r2SCAN meta-GGA run on Sc3PdAl3Si2 (scandium palladium aluminum silicide) [P-62m, hexagonal] finished: wavelength (dip in reflectance) = 390 nm, reflectance (dip in reflectance) = 46 %
r2SCAN meta-GGA run on NiHf2N2 [I4/mmm] finished: wavelength (dip in reflectance) = 480 nm, reflectance (dip in reflectance) = 27 %
r2SCAN meta-GGA run on IrS2 (iridium sulfide) [C2/m, monoclinic] finished: wavelength (dip in reflectance) = 670 nm, reflectance (dip in reflectance) = 37 %